Simulation summary

Crystal; Space group; Method; Result
CuF8NaNi2; Cmmm, No. 65; r2SCAN+U shifted to the HSE06 gap; "calculated onset energy in excess of the band gap Eg 0.18 eV; direct absorption onset at α = 10 μm⁻¹ 1.99 eV; linear absorption coefficient (direct transitions, 589 nm) 21 per μm; photovoltaic efficiency limit of a 0.5 μm film from direct optical transitions 23.0 %"
Ca2CoO6V; P21/m, No. 11; r2SCAN+U shifted to the HSE06 gap; "calculated onset energy in excess of the band gap Eg 0.26 eV; direct absorption onset at α = 10 μm⁻¹ 2.88 eV; linear absorption coefficient (direct transitions, 589 nm) 0.00 per μm; photovoltaic efficiency limit of a 0.5 μm film from direct optical transitions 6.9 %"
Ca2N6NpY3; C2/m, No. 12; r2SCAN shifted to the HSE06 gap; "calculated onset energy in excess of the band gap Eg 0.39 eV; direct absorption onset at α = 10 μm⁻¹ 2.25 eV; linear absorption coefficient (direct transitions, 589 nm) 1.2 per μm; photovoltaic efficiency limit of a 0.5 μm film from direct optical transitions 16.0 %"
GeHgK2Se4; I-42m, No. 121; r2SCAN+rVV10 shifted to the HSE06 gap; "calculated onset energy in excess of the band gap Eg 0.41 eV; direct absorption onset at α = 10 μm⁻¹ 3.00 eV; linear absorption coefficient (direct transitions, 589 nm) 0.00 per μm; photovoltaic efficiency limit of a 0.5 μm film from direct optical transitions 8.7 %"
BaCaFe4O7; Cc, No. 9; r2SCAN+U shifted to the HSE06 gap; "calculated onset energy in excess of the band gap Eg 0.05 eV; direct absorption onset at α = 10 μm⁻¹ 3.79 eV; linear absorption coefficient (direct transitions, 589 nm) 0.00 per μm; photovoltaic efficiency limit of a 0.5 μm film from direct optical transitions 12.8 %"
MoO5P; P-1, No. 2; r2SCAN+U shifted to the HSE06 gap; "calculated onset energy in excess of the band gap Eg 0.41 eV; direct absorption onset at α = 10 μm⁻¹ 3.79 eV; linear absorption coefficient (direct transitions, 589 nm) 0.00 per μm; photovoltaic efficiency limit of a 0.5 μm film from direct optical transitions 8.2 %"
Ni3O4; Cmmm, No. 65; r2SCAN+U shifted to the HSE06 gap; "calculated onset energy in excess of the band gap Eg 0.40 eV; direct absorption onset at α = 10 μm⁻¹ 2.86 eV; linear absorption coefficient (direct transitions, 589 nm) 0.00 per μm; photovoltaic efficiency limit of a 0.5 μm film from direct optical transitions 9.1 %"
Zn2V4O9; P-1; r2SCAN+U shifted to the HSE06 gap; "calculated onset energy in excess of the band gap Eg 0.02 eV; linear absorption coefficient (direct transitions, 589 nm) 21 per μm; photovoltaic efficiency limit of a 0.5 μm film from direct optical transitions 22.4 %"
AcAtH2; P-3m1, No. 164; r2SCAN shifted to the HSE06 gap + spin-orbit coupling; "calculated onset energy in excess of the band gap Eg 0.61 eV; direct absorption onset at α = 10 μm⁻¹ 3.42 eV; linear absorption coefficient (direct transitions, 589 nm) 0.00 per μm; photovoltaic efficiency limit of a 0.5 μm film from direct optical transitions 2.7 %"
Ba2O2SeTeZn2; P3m1, No. 156; r2SCAN shifted to the HSE06 gap; "calculated onset energy in excess of the band gap Eg 1.08 eV; direct absorption onset at α = 10 μm⁻¹ 3.35 eV; linear absorption coefficient (direct transitions, 589 nm) 0.082 per μm; photovoltaic efficiency limit of a 0.5 μm film from direct optical transitions 4.3 %"
C13H9BF2N2O; Cc, No. 9; r2SCAN+rVV10 shifted to the HSE06 gap; "calculated onset energy in excess of the band gap Eg 0.00 eV; direct absorption onset at α = 10 μm⁻¹ 2.36 eV; linear absorption coefficient (direct transitions, 589 nm) 0.00 per μm; photovoltaic efficiency limit of a 0.5 μm film from direct optical transitions 15.5 %"
NpRbSe2; R-3m, No. 166; r2SCAN+rVV10 shifted to the HSE06 gap; "calculated onset energy in excess of the band gap Eg 0.29 eV; direct absorption onset at α = 10 μm⁻¹ 1.99 eV; photovoltaic efficiency limit of a 0.5 μm film from direct optical transitions 23.0 %"
AuSO4; P-1; r2SCAN+rVV10 shifted to the HSE06 gap; "calculated onset energy in excess of the band gap Eg 0.01 eV; direct absorption onset at α = 10 μm⁻¹ 1.23 eV; photovoltaic efficiency limit of a 0.5 μm film from direct optical transitions 26.6 %"
Ba7F34Fe7; C2/m, No. 12; r2SCAN+U shifted to the HSE06 gap; "calculated onset energy in excess of the band gap Eg 1.89 eV; direct absorption onset at α = 10 μm⁻¹ 5.49 eV; linear absorption coefficient (direct transitions, 589 nm) 0.00 per μm; photovoltaic efficiency limit of a 0.5 μm film from direct optical transitions 0.3 %"
Co3O7Zn; R-3, No. 148; r2SCAN+U shifted to the HSE06 gap; "calculated onset energy in excess of the band gap Eg 0.04 eV; direct absorption onset at α = 10 μm⁻¹ 2.47 eV; linear absorption coefficient (direct transitions, 589 nm) 0.00 per μm; photovoltaic efficiency limit of a 0.5 μm film from direct optical transitions 15.0 %"
Bi3InSe6; Cmc21, No. 36; r2SCAN+rVV10 shifted to the HSE06 gap; "calculated onset energy in excess of the band gap Eg 0.11 eV; direct absorption onset at α = 10 μm⁻¹ 1.78 eV; linear absorption coefficient (direct transitions, 589 nm) 29 per μm; photovoltaic efficiency limit of a 0.5 μm film from direct optical transitions 27.8 %"